{"formula": "LaNi5In", "sg": "P63/mmc", "xc": "PBE", "net magnetisation per formula unit [Bohr magnetons]": 0.62}
{"formula": "double perovskite OsInCa2O6", "xc": "r2SCAN", "net magnetisation per formula unit [Bohr magnetons]": 0.00}
{"formula": "Al3CuCoIr", "sg": "P4mm", "xc": "HSE06", "remark": "another spin order may be lower", "net magnetisation per formula unit [Bohr magnetons]": 0.74}
{"formula": "CaPTe3", "sg": "R-3", "xc": "r²SCAN+rVV10", "net magnetisation per formula unit [Bohr magnetons]": 0.00}